DFT (r2SCAN) gives MgRu2Ga2 [P4/mbm] an imaginary dielectric function ε_2 (interband only) at 3 eV of 7.4 and an imaginary dielectric function ε_2 (interband only) at 5 eV of 6.6.